First-principles data

We ran r2SCAN on Zr8V (I4/mmm, No. 139) and found that its unit cell volume (18 atoms) is 395.8 Å³ and its volume per atom is 21.99 Å³.
When InGaTe3 (P21/m, No. 11) is calculated with MACE-MPA-0+D3(BJ) (machine-learned potential), the unit-cell volume is 326.3 Å³, the number of formula units Z is 2 and the volume per atom is 32.63 Å³.
We ran PBE on CsK3Ag2Bi2 (Pm, No. 6) and found that its conventional cell volume is 315.8 Å³ and its number of formula units Z is 1.
We ran r2SCAN on NaHFCl (R3m, No. 160) and found that its volume of the conventional unit cell (hexagonal axes) is 213.7 Å³ and its number of atoms in the cell is 12.
When WGeTi (C2/m) is calculated with PBEsol, the conventional cell volume (Z = 4) is 191.1 Å³.
We ran r2SCAN on Sc2Ru3Al (Cmmm, No. 65) and found that its unit-cell volume is 183.2 Å³ and its number of formula units Z is 2.
When MnPtO3 (R-3, No. 148) is calculated with r2SCAN+U, the conventional cell volume (hexagonal axes) is 343.5 Å³ and the number of formula units Z is 6.
When SiGe3N4O2 (P1) is calculated with MACE-MPA-0 (machine-learned potential), the conventional cell volume is 137.1 Å³ and the number of formula units Z is 1.
When K3AlP2 (C2/c, No. 15) is calculated with r2SCAN, the unit-cell volume (24 atoms) is 895.5 Å³.
When WMoS4 (Amm2) is calculated with GFN1-xTB (tight binding) (remark: doubtful: it relaxed to a cell whose proportions differ from the given one's by over 8%), the unit-cell volume is 208.4 Å³ and the number of formula units Z is 2.
When LuTi2Ir2 (I4/mmm, No. 139) is calculated with PBEsol, the unit-cell volume (10 atoms) is 184.7 Å³.
When C54 titanium disilicide is calculated with PBE, the unit cell volume is 341.1 Å³, the number of formula units Z is 8 and the volume per atom is 14.21 Å³.
We ran r2SCAN on Ni8Rh2Zn (C2/m) and found that its volume of the conventional unit cell is 251.2 Å³ and its number of formula units Z is 2.
We ran AM05 on RhSn2 (I4/mcm) and found that its volume of the unit cell is 231.1 Å³ and its number of atoms in the cell is 12.
We ran r2SCAN+rVV10 on Ca5PbGe2 (I4/mcm) and found that its cell volume (Z = 4) is 917.4 Å³.
When C7H5AtO2 (P21) is calculated with r2SCAN+D3(BJ), the conventional cell volume is 360.9 Å³ and the number of formula units Z is 2.